Computed values

| crystal | symmetry | system | theory | remark | result |
|---|---|---|---|---|---|
| rhombohedral Bi3InS6 | R3m | V_Bi, Wyck. 3a, frac. coords. 0 0 0, most defect-favoring growth limit | r2SCAN+rVV10 with HSE06 band edges | - | formation energy at the VBM for charge state +3 -1.13 eV; formation energy at the VBM for charge state +2 0.23 eV; formation energy at the VBM for charge state +1 0.46 eV; formation energy at the VBM for charge state 0 1.72 eV; formation energy at the VBM for charge state -1 2.27 eV; formation energy at the VBM for charge state -2 3.00 eV |
| rocksalt magnesium selenide | - | Mg_i, in the growth limit that most favours this defect | r2SCAN with HSE06 band edges | further charges may be stable | formation energy at the VBM for charge state +2 -1.43 eV; formation energy at the VBM for charge state +1 1.17 eV; formation energy at the VBM for charge state 0 3.81 eV |
| monoclinic Fr2O12W3Zr | C2 | Zr_i, in the growth limit that most favours this defect | r2SCAN with HSE06 band edges | - | formation energy at the VBM for charge state +4 -7.89 eV; formation energy at the VBM for charge state +3 -4.91 eV |
| beta-GaSe | P63/mmc | N on Se's site, in the growth that favours it most | r2SCAN+rVV10 with HSE06 band edges | - | formation energy at the VBM for charge state +1 2.97 eV; formation energy at the VBM for charge state 0 2.21 eV; formation energy at the VBM for charge state -1 2.43 eV |
| rhombohedral B6Ba7O18Zr | R-3 | N_O, Wyckoff site 18f, x = 0.04, y = 0.15, z = 0.38, optimal growth conditions for forming this defect | r2SCAN with HSE06 band edges | - | formation energy at the VBM for charge state +1 1.59 eV; formation energy at the VBM for charge state 0 2.32 eV; formation energy at the VBM for charge state -1 4.45 eV |
| orthorhombic Ca2SnO4 (calcium orthostannate) | Imma | V_Ca, lattice site 4e (0, 0.25, 0.61), growth environment where the defect forms most readily | r2SCAN with HSE06 band edges | - | formation energy at the VBM for charge state +4 1.96 eV; formation energy at the VBM for charge state +2 2.33 eV; formation energy at the VBM for charge state +1 3.28 eV; formation energy at the VBM for charge state -1 5.20 eV; formation energy at the VBM for charge state -2 7.30 eV |
| SiSeS | Cmmm | N on Se's site, in the growth that favours it most | r2SCAN+rVV10 with HSE06 band edges | further charges may be stable | formation energy at the VBM for charge state 0 2.50 eV; formation energy at the VBM for charge state -1 3.53 eV |
| orthorhombic ordered Hg0.5Cd0.5Te | Pmn21 | Cd_i, in the growth limit that most favours this defect | r2SCAN+rVV10 with HSE06 band edges | further charges may be stable | formation energy at the VBM for charge state +2 0.64 eV; formation energy at the VBM for charge state +1 1.09 eV |
| monoclinic Ac2Cs2Se6Zr | C2/m | Ba_Cs, in the growth limit that most favours this defect | r2SCAN+rVV10 with HSE06 band edges | further charges may be stable | formation energy at the VBM for charge state +1 -0.93 eV; formation energy at the VBM for charge state 0 1.41 eV |
| scheelite-type barium molybdate | I41/a | V_Mo, in the growth limit that most favours this defect | r2SCAN with HSE06 band edges | - | formation energy at the VBM for charge state +3 0.60 eV; formation energy at the VBM for charge state +2 0.54 eV; formation energy at the VBM for charge state +1 1.96 eV; formation energy at the VBM for charge state 0 5.08 eV; formation energy at the VBM for charge state -1 8.64 eV |
| ZnPdF6 | R-3 | F vacancy, in the growth that favours it most | r2SCAN with HSE06 band edges | - | formation energy at the VBM for charge state 0 1.21 eV |
| InGa3As4 | P-43m | Ga on In's site, in the growth that favours it most | r2SCAN+rVV10 with HSE06 band edges | Its formation energy is below zero at every Fermi level, so either the crystal takes up this defect in bulk, or a competing phase that would limit it isn't listed | formation energy at the VBM for charge state 0 -0.16 eV |
| orthorhombic tantalum(V) nitride | - | P_Ta, Wyckoff position 8f (0, 0.13, 0.56), chemical potentials set by the host's decomposition products | r2SCAN with HSE06 band edges | - | formation energy at the VBM for charge state 0 2.35 eV; formation energy at the VBM for charge state -1 4.93 eV; formation energy at the VBM for charge state -2 7.15 eV |
| orthorhombic La2(SeO3)3 (lanthanum selenite) | Pnma | Ca_La, in the growth limit that most favours this defect | r2SCAN with HSE06 band edges | - | formation energy at the VBM for charge state -1 2.52 eV |
| AgCu2TaSe4 | P-42m | Ta vacancy, in the growth that favours it most | r2SCAN+rVV10 with HSE06 band edges | - | formation energy at the VBM for charge state -2 5.21 eV; formation energy at the VBM for charge state -3 7.30 eV; formation energy at the VBM for charge state -4 9.85 eV; formation energy at the VBM for charge state -5 12.80 eV |
| tetragonal K2O12P4Sr | I-4 | Tm_Sr, in the growth limit that most favours this defect | r2SCAN with HSE06 band edges | further charges may be stable | formation energy at the VBM for charge state +1 -3.78 eV |
| BaMo4O8(PO4)2 | I-42m | Cl on O's site, site 8i at 0.14 0.14 0.22, in the growth that favours it most | r2SCAN with HSE06 band edges | further charges may be stable | formation energy at the VBM for charge state +1 0.36 eV; formation energy at the VBM for charge state 0 1.55 eV; formation energy at the VBM for charge state -1 3.72 eV |
| rhombohedral In2Se6Zn3 | R3 | Al_Zn, in the growth limit that most favours this defect | r2SCAN+rVV10 with HSE06 band edges | - | formation energy at the VBM for charge state +1 -1.10 eV; formation energy at the VBM for charge state 0 0.76 eV; formation energy at the VBM for charge state -1 3.35 eV |
| orthorhombic CaCuSe2TeY | Cmcm | N_Se, in the growth limit that most favours this defect | r2SCAN+rVV10 with HSE06 band edges | - | formation energy at the VBM for charge state 0 2.90 eV; formation energy at the VBM for charge state -1 2.93 eV |
| monoclinic CHo2N6Si4 | P21/c | P_Si, lattice site 4e (0.5, 0.52, 0.25), growth environment where the defect forms most readily | r2SCAN with HSE06 band edges | further charges may be stable | formation energy at the VBM for charge state +1 -1.29 eV; formation energy at the VBM for charge state -1 6.81 eV |
| tetragonal ordered Mg0.5Zn0.5Te | I-42d | Al_Zn, in the growth limit that most favours this defect | r2SCAN+rVV10 with HSE06 band edges | further charges may be stable | formation energy at the VBM for charge state +1 -1.23 eV; formation energy at the VBM for charge state -1 3.56 eV |
| CuPt-ordered InAs0.5P0.5 | R3m | V_In, Wyck. 3a, frac. coords. 0 0 0, most defect-favoring growth limit | r2SCAN+rVV10 with HSE06 band edges | further charges may be stable | formation energy at the VBM for charge state +1 1.76 eV; formation energy at the VBM for charge state -1 3.64 eV; formation energy at the VBM for charge state -2 4.08 eV; formation energy at the VBM for charge state -3 4.74 eV |
| Zn(NH3)CO3 | Pna21 | N on O's site, site 4a at 0.01 0.11 0.72, in equilibrium with the phases into which the crystal would decompose | r2SCAN+rVV10 with HSE06 band edges | - | formation energy at the VBM for charge state 0 1.95 eV; formation energy at the VBM for charge state -1 4.87 eV |
| monoclinic AlGaO3 | C2/m | Mg_Al, in the growth limit that most favours this defect | r2SCAN with HSE06 band edges | further charges may be stable | formation energy at the VBM for charge state +1 2.88 eV; formation energy at the VBM for charge state 0 1.94 eV; formation energy at the VBM for charge state -1 3.24 eV |
| Zn8TeSe7 | F-43m | Co on Zn's site, site 16e at 0.13 0.13 0.13, in the growth that favours it most | r2SCAN with HSE06 band edges | - | formation energy at the VBM for charge state 0 0.19 eV; formation energy at the VBM for charge state -1 2.17 eV |
| cubic AlFeIrTi | F-43m | Ge_Al, in the growth limit that most favours this defect | r2SCAN with HSE06 band edges | - | formation energy at the VBM for charge state +1 0.03 eV; formation energy at the VBM for charge state 0 1.65 eV |
| Sr7Hf(BO3)6 | R-3 | Be on B's site, in the growth that favours it most | r2SCAN with HSE06 band edges | - | formation energy at the VBM for charge state +1 1.79 eV; formation energy at the VBM for charge state 0 2.43 eV; formation energy at the VBM for charge state -1 3.91 eV |
| 4H-silicon carbide | - | In_C, 2b site (1/3, 2/3, 0.44), under the growth conditions most favorable for the defect | r2SCAN with HSE06 band edges | further charges may be stable | formation energy at the VBM for charge state +3 5.79 eV; formation energy at the VBM for charge state +2 6.36 eV; formation energy at the VBM for charge state +1 7.52 eV; formation energy at the VBM for charge state 0 9.31 eV; formation energy at the VBM for charge state -1 11.55 eV |
| tetragonal palladium sulfide | - | N_S, in the growth limit that most favours this defect | r2SCAN with HSE06 band edges | - | formation energy at the VBM for charge state +1 3.69 eV; formation energy at the VBM for charge state 0 3.62 eV; formation energy at the VBM for charge state -1 4.41 eV |
| triclinic BiO7Y3 | P-1 | Sn_Bi, 1b site (0, 0, 0.5), in equilibrium with the compound's decomposition products | r2SCAN with HSE06 band edges | further charges may be stable | formation energy at the VBM for charge state -1 2.12 eV |
| AlWO4 | C2/m | F on O's site, site 8j at 0.15 0.25 0.3, in the growth that favours it most | r2SCAN with HSE06 band edges | further charges may be stable | formation energy at the VBM for charge state +1 -1.22 eV; formation energy at the VBM for charge state 0 0.37 eV |
| orthorhombic Cu2MgS2Se2Si | Fmm2 | S_Se, in the growth limit that most favours this defect | r2SCAN with HSE06 band edges | - | formation energy at the VBM for charge state 0 -0.03 eV; formation energy at the VBM for charge state -1 2.89 eV; formation energy at the VBM for charge state -2 5.02 eV |